DFT results

crystal, symmetry, method, remark, result
Y₂C₃, "I-43d, No. 220", r2SCAN + SOC, "The undoped crystal's own electrons and holes change the coefficient by 10 μV/K or more up to 10²¹ per cm³ at 300 K, up to 10²¹ at 600 K and up to 10²¹ at 900 K, and the second set's often at heavier doping and lower temperature too. Those values, of which some even have their sign reversed, hang on the overlap, and on giving electrons and holes the same relaxation time. r2SCAN can close a real gap. HSE06 gives these bands no gap", intrinsic conductivity per unit relaxation time (σ/τ) at T = 300 K 38 ×10¹⁸ per Ω m s; intrinsic conductivity per unit relaxation time (σ/τ) at T = 600 K 46 ×10¹⁸ per Ω m s; intrinsic conductivity per unit relaxation time (σ/τ) at T = 900 K 55 ×10¹⁸ per Ω m s
Ta3B2, P4/mbm, r2SCAN + SOC, "The undoped crystal's own electrons and holes change the coefficient by 10 μV/K or more up to 10²¹ per cm³ at 300 K, up to 10²¹ at 600 K and up to 10²¹ at 900 K, and the second set's often at heavier doping and lower temperature too. Those values hang on the overlap, and on giving electrons and holes the same relaxation time. r2SCAN can close a real gap", ratio of a-axis electrical conductivity to relaxation time at 300 K without doping 350 ×10¹⁸ per Ω m s; ratio of a-axis electrical conductivity to relaxation time at 600 K without doping 350 ×10¹⁸ per Ω m s; ratio of a-axis electrical conductivity to relaxation time at 900 K without doping 340 ×10¹⁸ per Ω m s; intrinsic c-axis conductivity per unit relaxation time (σc/τ) at T = 300 K 580 ×10¹⁸ per Ω m s; intrinsic c-axis conductivity per unit relaxation time (σc/τ) at T = 600 K 580 ×10¹⁸ per Ω m s; intrinsic c-axis conductivity per unit relaxation time (σc/τ) at T = 900 K 570 ×10¹⁸ per Ω m s
ordered BiTe₀.₅S₂.₅, "Cmcm, No. 63", HSE06 + SOC, -, ratio of a-axis electrical conductivity to relaxation time at 300 K without doping 0.00023 ×10¹⁸ per Ω m s; ratio of a-axis electrical conductivity to relaxation time at 600 K without doping 0.19 ×10¹⁸ per Ω m s; ratio of a-axis electrical conductivity to relaxation time at 900 K without doping 2.2 ×10¹⁸ per Ω m s; intrinsic σ/τ along b at 300 K 8.4e-06 ×10¹⁸ per Ω m s; intrinsic σ/τ along b at 600 K 0.0055 ×10¹⁸ per Ω m s; intrinsic σ/τ along b at 900 K 0.055 ×10¹⁸ per Ω m s
In₄CdAs₄Se, "R3m, No. 160", HSE06 + SOC, -, intrinsic conductivity per unit relaxation time (σ/τ) at T = 300 K 0.0010 ×10¹⁸ per Ω m s; intrinsic conductivity per unit relaxation time (σ/τ) at T = 600 K 0.079 ×10¹⁸ per Ω m s; intrinsic conductivity per unit relaxation time (σ/τ) at T = 900 K 0.41 ×10¹⁸ per Ω m s
Bi₂Co₂NbSc, "Pmn2₁, No. 31", r2SCAN + SOC, "The undoped crystal's own electrons and holes change the coefficient by 10 μV/K or more up to 10¹⁹ per cm³ at 900 K, and the second set's often at heavier doping and lower temperature too. Those values hang on the gap, and on giving electrons and holes the same relaxation time. HSE06 gives these bands a gap of 1.01 eV", intrinsic conductivity per unit relaxation time (σ/τ) at T = 600 K 0.0026 ×10¹⁸ per Ω m s; intrinsic conductivity per unit relaxation time (σ/τ) at T = 900 K 0.070 ×10¹⁸ per Ω m s
SnGa₂MgN₄, "I-42m, No. 121", r2SCAN + SOC, -, ratio of a-axis electrical conductivity to relaxation time at 900 K without doping 0.00035 ×10¹⁸ per Ω m s; intrinsic c-axis conductivity per unit relaxation time (σc/τ) at T = 900 K 0.00035 ×10¹⁸ per Ω m s
NbCuS₃, "Pnma, No. 62", r2SCAN + SOC, "The undoped crystal's own electrons and holes change the coefficient by 10 μV/K or more up to 10¹⁹ per cm³ at 600 K and up to 10²⁰ at 900 K, and the second set's often at heavier doping and lower temperature too. Those values hang on the gap, and on giving electrons and holes the same relaxation time. r2SCAN usually makes a gap too narrow", intrinsic conductivity per unit relaxation time (σ/τ) at T = 300 K 0.00027 ×10¹⁸ per Ω m s; intrinsic conductivity per unit relaxation time (σ/τ) at T = 600 K 0.090 ×10¹⁸ per Ω m s; intrinsic conductivity per unit relaxation time (σ/τ) at T = 900 K 0.74 ×10¹⁸ per Ω m s
Sn₂P₂Se₆, "P2₁/c, No. 14", r2SCAN + SOC, "The undoped crystal's own electrons and holes change the coefficient by 10 μV/K or more up to 10¹⁸ per cm³ at 900 K, and the second set's often at heavier doping and lower temperature too. Those values hang on the gap, and on giving electrons and holes the same relaxation time. r2SCAN usually makes a gap too narrow. HSE06 gives these bands a gap of 1.67 eV", "σ/τ (undoped, best-conducting axis, 900 K) 0.0062 ×10¹⁸ per Ω m s; second-largest principal value of intrinsic σ/τ at 900 K 0.0017 ×10¹⁸ per Ω m s; σ3/τ (undoped, 900 K) 0.0017 ×10¹⁸ per Ω m s"